DFT results

Within r²SCAN, CaZn(110) surface (Pm-3m) (t_film = 5.1 Å) is found to have a specific surface energy of 0.68 J/m2. Within HSE06, TiNbCr4 (F-43m) is found to have a computed E_gap of 0.00 eV.